Simulation summary

At the DFT (r2SCAN) level, Sc3WRe5 (space group R-3m) shows a net moment of 0.00 μB per atom. According to DFT (r2SCAN), NbNF$_{2}$ (space group I4cm) has a net moment of 0.00 μB per atom.